We ran r2SCAN+U+rVV10 on Na2CrBr4 in C2/m and found that its energy separation to the next valence band of the same spin is 0.82 eV.
When NpCu2Ba2Se5 in #12 is calculated with r2SCAN+rVV10, the energy separation to the next valence band of the same spin is 0.01 eV.
We ran DFT-r2SCAN on PuBa2O3 in #36 and found that its energy separation to the next valence band of the same spin is 0.00 eV.
When C2H5Cu2N5O5S in #14 is calculated with r2SCAN+rVV10, the energy separation to the next valence band of the same spin is 0.00 eV.
When BiCe3Rb4S8 in #166 is calculated with r2SCAN+rVV10, the energy separation to the next valence band of the same spin is 0.00 eV and the energy offset to the valence-band maximum of the other spin channel is 0.03 eV.
We ran r2SCAN+U on MnZn2TeO6 in #15 and found that its energy separation to the next valence band of the same spin is 0.18 eV.
When PaMnPbO6 in #5 is calculated with DFT-r2SCAN, the energy separation to the next valence band of the same spin is 1.14 eV.
When RuKH2Cl8 in #2 is calculated with r2SCAN+rVV10, the energy separation to the next valence band of the same spin is 0.00 eV.
We ran r2SCAN+rVV10 on MnBiRbSe3 in #11 and found that its energy separation to the next valence band of the same spin is 0.00 eV.
When MnY2LiS5 in #36 is calculated with DFT-r2SCAN, the energy separation to the next valence band of the same spin is 0.08 eV.
We ran r2SCAN+U on InFeNa2O4 in #10 and found that its energy separation to the next valence band of the same spin is 0.22 eV.
We ran r2SCAN+U on MnV2O4 in P21/c and found that its energy separation to the next valence band of the same spin is 0.00 eV.